Calculated properties

compound & space group & case & lab value & functional & result \\
\hline
HfZrAl$_{5}$Si & #51 & - & - & the bands' velocities (r2SCAN, with PBEsol's spin-orbit correction) & Drude plasma frequency calculated with r2SCAN 3.44 eV \\
FeTiAsO$_{6}$ & #163 & - & - & r2SCAN+U & formation energy per atom -2.06 eV atom⁻¹ \\
thortveitite-type Zn$_{2}$V$_{2}$O$_{7}$ & - & - & - & r2SCAN shifted to the HSE06 gap & E$_{onset}$ (direct absorption, α = 1/μm) 3.81 eV; computed absorption onset relative to the band gap 0.23 eV; E$_{onset}$ (direct absorption, α = 10/μm) 3.87 eV; α at 589 nm (direct transitions only) 0.00 per μm; ideal PCE at 0.5 μm absorber thickness (direct transitions only) 0.2 % \\
Cu$_{4}$HfS$_{4}$ & #121 & - & - & r²SCAN & conduction-band density-of-states effective mass 1.0 m_0; effective density of states for electrons at room temperature 2.5e+19 per cm³; energy separation to the next conduction band 0.32 eV; hole effective mass 2.3 m_0; density-of-states mass m$_{d}$* for holes 6.4 m_0; valence-band effective DOS at room temperature 4e+20 per cm³ \\
Pm$\bar{3}$n Nb$_{3}$Ge (110) deposited on Pm$\bar{3}$m CoGa (110) & - & - & - & r2SCAN+rVV10 & ideal work of separation 4.06 J/m²; minimum interfacial distance 2.48 Å; Φ(film) − Φ(substrate) -1.26 eV \\
HfNiPdIn & #216 & - & - & r²SCAN & computed band gap E$_{g}$ 0.00 eV \\
In$_{2}$PbMo$_{2}$O$_{8}$ & #166 & - & - & OFR2 & electron effective mass m* 1.71 m_0 \\
CoNiGa$_{2}$ & #225 & - & - & r²SCAN & magnetic moment 0.34 Bohr magnetons per atom \\
Zn$_{2}$OS & #122 & N dopant on a S site (N$_\text{S}$), Δμ at the growth limit of lowest defect ΔH$_{f}$ & - & r2SCAN with HSE06 band edges & formation energy (E$_{F}$ = E$_{g}$/2) 2.00 eV \\
fcc Cu & - & - & linear thermal expansion coefficient = 16.5 10⁻⁶/K (fcc, 293 K) & r²SCAN & mean linear thermal expansivity at 100 K 9.4 ppm/°C; mean linear thermal expansivity at 200 K 13.6 ppm/°C; mean linear thermal expansivity at room temperature 14.7 ppm/°C; mean linear thermal expansivity at 400 K 15.1 ppm/°C; mean linear thermal expansivity at 500 K 15.4 ppm/°C; mean linear thermal expansivity at 700 K 15.6 ppm/°C \\
AgZn2AlSe4 & I-42m & - & - & GW (G₀W₀@r2SCAN) & computed smallest direct band-gap energy E$_{g}$,dir 2.50 eV; QP renormalization factor Z$_{VBM}$ 0.77; CBM quasiparticle weight Z 0.80; computed E$_{gap}$ with SO coupling 2.44 eV; computed min. direct gap (incl. SOC) 2.44 eV \\
TaV$_{2}$Se$_{2}$S$_{4}$ & #156 & - & - & r2SCAN+rVV10 & formation energy per atom -0.96 eV atom⁻¹ \\